Q: What does r²SCAN give for Hf3SiN (Cmcm)?
A: The average Hf Bader charge is 1.32 e, the average Si Bader charge is -2.00 e and the average N Bader charge is -1.96 e.

Q: What does r²SCAN give for MgTe6O13 (R-3)?
A: The average Mg Bader charge is 1.78 e, the average Te Bader charge is 2.43 e and the average O Bader charge is -1.26 e.